| crystal | symmetry | method | remark | result |
|---|---|---|---|---|
| tetragonal Zn2TiO4 | - | r2SCAN | - | total spin moment 0.00 μB/formula unit |
| FeGa2P3O12 | C2 | r2SCAN | other calculations of this phase find no net moment | net magnetic moment 5.00 μB per formula unit |
| LiAg2MnO3 | P42/mnm | PBE+U | - | total spin moment 0.00 μB per formula unit |
| half-Heusler MnNiSb | - | BEEF-vdW | - | total magnetic moment 4.01 μB/formula unit |
| SrPdIn2 | Cmcm | r2SCAN | - | net magnetic moment 0.00 μB per formula unit |
| BaMo2As2 | P4/mbm | r2SCAN | - | magnetic moment per formula unit 0.00 μB |
| Tl4CePu3S8 | R-3m | r2SCAN+rVV10 | - | magnetic moment 16.0 μB per formula unit |
| RuIr3B4 | P63/mmc | r2SCAN | - | total magnetic moment 0.00 μB per formula unit |